Calculated properties

Task: estimate the r2SCAN result for BaSi2O5 (space group C2/c).
Answer: energy of the next band above the CBM at the same k-point, relative to the CBM 1.06 eV, closest approach in energy of the top valence band to the next lower band around the VBM 0.00 eV, minimum eigenvalue of the hole effective-mass tensor 6.34 m0, highest hole effective mass in any crystal direction 22.66 m0, energy separation between the VBM and the opposite-spin valence band edge 0.00 eV and energy separation to the next band at the valence band maximum 0.15 eV

Task: estimate the r2SCAN result for Ra2PbTiO6 (space group Fm-3m).
Answer: energy of the next band above the CBM at the same k-point, relative to the CBM 1.90 eV, closest approach in energy of the top valence band to the next lower band around the VBM 0.00 eV, minimum eigenvalue of the hole effective-mass tensor 2.08 m0, highest hole effective mass in any crystal direction 2.08 m0, energy separation between the VBM and the opposite-spin valence band edge 0.00 eV and energy separation to the next band at the valence band maximum 0.00 eV